Computed values

r2SCAN+rVV10 shifted to the HSE06 gap run on CoAu₃(NH₃)₆(CN)₆·2H₂O [P-1, #2] finished: refractive index at long wavelengths = 1.82, electronic permittivity = 3.33, refractive index at 589 nm = 1.88, birefringence at long wavelengths = 0.087, birefringence at 589 nm = 0.090, Abbe number = 20
r²SCAN run on NiIrSn2 [P-3m1] finished: permittivity at 633 nm (ε1) = -8.2, permittivity at 633 nm (ε2) = 14
r2SCAN with HSE06 band edges run on Mg2NF [I41/amd], interstitial N, in the growth that favours it most finished: formation energy with Fermi level at valence band top (charge +3) = 1.71 eV, formation energy with Fermi level at valence band top (charge +2) = 1.59 eV, formation energy with Fermi level at valence band top (charge +1) = 1.96 eV, formation energy with Fermi level at valence band top (charge 0) = 3.94 eV, formation energy with Fermi level at valence band top (charge -1) = 6.55 eV
G0W0 with spin-orbit coupling run on Sc₂TeSe₂ [Immm, #71] finished: computed band gap = 1.73 eV
r²SCAN run on Y₃IrAg₂ [Cmmm, #65] (remark: metallic, and in good metals electrons carry most of the heat) finished: bulk over shear modulus = 2.69, longitudinal sound speed = 3.96 km/s, transverse sound speed = 1.97 km/s, mean sound speed = 2.21 km/s, Debye temperature = 234 K, minimum lattice thermal conductivity = 0.55 W/(m K)
r2SCAN+rVV10 and r2SCAN run on vacancy-ordered double perovskite Cs₂TiCl₆ finished: electron Frohlich coupling = 6.04, hole Frohlich coupling = 5.48, hole polaron binding = 161 meV, mean longitudinal polar phonon = 27 meV
r2SCAN+U run on rhombohedral CuFeO₂, (11-20) surface, outermost layer CuFeO₂, subsurface CuFeO₂ finished: tensile surface stress averaged over directions = 0.8 N/m
PBEsol run on Be₂Zn₅S₄Se₃ [R3m, #160] finished: hole mass (harmonic mean over directions) = 0.399 m_e
r²SCAN run on CsRbSiO₃ [C2/m, #12] finished: volume = 19.6 Å³ per atom
r²SCAN run on ScCuBeP₂ [P3m1, #156] finished: energy of formation = -0.85 eV per atom
optB88-vdW run on Ag₄CuGaAs [P4/mmm, #123] (remark: doubtful: it includes the strain energy of another functional's geometry) finished: energy of formation = 0.12 eV per atom
r2SCAN+U run on Sr₃Fe₂WO₉ [C2/m, #12] finished: energy above hull = 0.0 meV/atom, density = 6.33 g/cm³
r²SCAN run on Ta16Au3C8Sb3 [Imm2] finished: shear modulus = 94 GPa, Young's modulus = 246 GPa
r²SCAN run on La₂Pd₆GaSi [Pmmn, #59] finished: states at the Fermi level = 0.50 per eV per atom
r2SCAN+rVV10 run on C₁₀H₁₂CdO₈ [C2/c, #15] finished: elastic constant (C11) = 50.1 GPa, elastic constant (C12) = 18.4 GPa, elastic constant (C13) = 11.8 GPa, elastic constant (C22) = 29.2 GPa, elastic constant (C23) = 18.2 GPa, elastic constant (C33) = 26.0 GPa
r2SCAN+rVV10 run on Nb₅Sb₄ [I4/m, #87], (110) surface finished: surface energy = 0.97 J/m²